non-crystalline AlO (atomic ratio Al:O = 40:60), thallium atom occupying an aluminum site; DFT-HSE06 (remark: this method failed its lab check; a learned potential made the glass); σ of ε(0/-1) − E_VBM over sites: 0.46 eV; σ of ε(-1/-2) − E_VBM over sites: 0.46 eV; σ of ε(0/-2) − E_VBM over sites: 0.31 eV